DFT results

compound, symmetry, method, remark, result
LuCoIn5, No. 123, vdW-DF-C09, -, volume of the unit cell (Z = 1) 148.8 Å³
Li2In2SeS3, C2, GGA-PBEsol, -, cell volume V 371.2 Å³; number of atoms in the cell 16
Ni2Cu5, No. 12, GGA-PBEsol, -, unit cell volume 154.1 Å³; number of atoms in the cell 14; volume per atom 11.01 Å³
gallium antimonide, -, GGA-PBE, -, unit-cell volume 240.0 Å³; number of atoms in the cell 8; volume per atom 29.99 Å³
Lu2TaAsO8, No. 8, GGA-PBEsol, -, unit cell volume 284.9 Å³; number of formula units Z 2; volume per atom 11.87 Å³
gallium vanadate, No. 82, HSE, doubtful: two programs disagree under PBEsol, cell volume V (Z = 2) 249.5 Å³; volume per atom 20.79 Å³
CsCuSiS4, No. 140, r²SCAN, -, unit-cell volume 889.0 Å³; number of formula units Z 4
V2BC, No. 38, MACE-MPA-0 (machine-learned potential), -, volume of the unit cell (8 atoms) 69.75 Å³
Y3Au3Ag3Al2Ga, No. 44, GGA-PBEsol, -, unit-cell volume (Z = 2) 457.8 Å³
BaSrMnO3(OH), P21, r²SCAN+rVV10, -, conventional cell volume (Z = 2) 209.6 Å³
PdPtSn4, No. 123, r²SCAN, -, unit cell volume 137.0 Å³; number of atoms in the cell 6
elemental silver, -, SevenNet-l3i5 (machine-learned potential), -, conventional cell volume (4 atoms) 72.27 Å³